Calculated properties

formula	space group	system	functional	remark	result
BaMoO4	P21/m	interstitial H, in the growth that favours it most	r²SCAN with HSE06 band edges	further charges may be stable	formation energy with the Fermi level at midgap 0.72 eV
a-(SiO2)0.758(B2O3)0.174(Al2O3)0.068	-	-	r²SCAN+rVV10	a learned potential made the glass; the cells have voids	ρ 2.25 g cm⁻³